Fe2O3 (iron oxide) (space group R-3c) | PET-OMat-S (machine-learned potential) | volume of the unit cell (hexagonal axes, 30 atoms) 318.8 Å³ | volume per atom 10.63 Å³
rock-salt PbTe | DFT-PBE | unit cell volume (Z = 4) 282.4 Å³
SnPt2SSe5 (space group P3m1) | rev-vdW-DF2 | unit-cell volume (9 atoms) 198.0 Å³
Mn2Fe2PdZn intermetallic (space group P4/nmm) | DFT-r2SCAN | unit cell volume (Z = 2) 161.3 Å³ | volume per atom 13.44 Å³
CuAl3Ga2O8 (copper aluminum gallium oxide) (space group Imm2) | PBEsol+D3(BJ) | conventional cell volume 267.0 Å³ | number of atoms in the cell 28
Ga4NP2Sb (space group P-4m2) | SevenNet-l3i5 (machine-learned potential) | volume of the unit cell 160.5 Å³ | number of formula units Z 1
Ru9Pt intermetallic (space group P-6m2) | DFT-r2SCAN | cell volume 137.4 Å³ | number of formula units Z 1 | volume per atom 13.74 Å³
NiAu2Si (nickel gold silicide) (space group I4/mmm) | r²SCAN+rVV10 | unit cell volume 115.9 Å³ | number of atoms in the cell 8
HfZr2VN4 (hafnium zirconium vanadium nitride) (space group Cm) | PET-OMat-S (machine-learned potential) | cell volume (16 atoms) 180.0 Å³ | volume per atom 11.25 Å³
Cs2PtI6 (cesium platinum iodide) (space group Fm-3m) | r²SCAN+rVV10 | unit cell volume 1454 Å³ | number of atoms in the cell 36 | volume per atom 40.39 Å³
Ca4SiI4 (space group P-43m) | PET-OMAD-S (machine-learned potential) | unit-cell volume 373.4 Å³ | number of atoms in the cell 9 | volume per atom 41.49 Å³
NaAuF4 (sodium gold fluoride) (space group I4/mcm) | DFT-PBE | unit cell volume (24 atoms) 360.0 Å³
Nb(BO3)(TeO3) (space group P3) | DFT-HSE06 | volume of the conventional unit cell (9 atoms) 120.4 Å³
eta-AuSn4 (space group Ccce) | HISS | unit cell volume (20 atoms) 500.9 Å³ | volume per atom 25.04 Å³
Al3Ga2P3Se3 (space group Pmm2) | rSCAN | unit cell volume (Z = 1) 247.6 Å³
YScAl2O6 (yttrium scandium aluminum oxide) (space group P2_1/c) | DFT-PBEsol | unit cell volume (20 atoms) 225.8 Å³
VSiGe (space group P3_212) | r²SCAN-L | cell volume V 122.2 Å³ | number of atoms in the cell 9
Zr5Ga6 (space group Cmmm) | DFT-r2SCAN | conventional cell volume (22 atoms) 415.4 Å³
NaCaBr2Cl (space group Cmcm) | r²SCAN+rVV10 | unit cell volume (Z = 4) 542.0 Å³
Ca6PtO8 (calcium platinum oxide) (space group Fm-3m) | DFT-PBEsol | cell volume 828.9 Å³ | number of atoms in the cell 60 | volume per atom 13.81 Å³
KPbBr3 (potassium lead bromide) (space group Cmcm) | PET-MAD-S 1.6 (machine-learned potential) | unit cell volume 703.1 Å³ | number of atoms in the cell 20
Y2ZrMoO8 (yttrium zirconium molybdenum oxide) (space group I-4) | DFT-r2SCAN | volume of the conventional unit cell 299.3 Å³ | number of formula units Z 2
Ba2CuInO3S (space group P4/nmm) | TPSS (remark: doubtful: the cell isn't fully relaxed) | unit cell volume 285.4 Å³ | number of atoms in the cell 16
body-centered cubic Sr | DFT-r2SCAN | cell volume V 111.5 Å³ | number of atoms in the cell 2 | volume per atom 55.76 Å³